Computed values

At the r²SCAN level, a (201) slab of La<sub>5</sub>Hg<sub>2</sub> in #15 shows a work function of 2.90 eV.
According to r²SCAN+rVV10, PtCr<sub>2</sub>O<sub>8</sub> in #12 (300 K) has a cubic forces at classical thermal displacements percent of harmonic of 14, a four phonon percent of heat carrying phonons scattering of 32 and a tunnelling percent of conductivity of 6.
At the r²SCAN level, MgNb<sub>2</sub>O<sub>6</sub> in #136 (remark: has imaginary modes) shows an electronic permittivity of 5.40, a refractive index of 2.32, a birefringence of 0.106, a reflectance below the gap of 0.159, an electronic polarisability of 14.6 Å³ per formula unit and a highest polar longitudinal frequency of 857 cm-1.
According to r²SCAN, CaMn6AlGe5 in Cm has a volume of 15.8 Å³ per atom.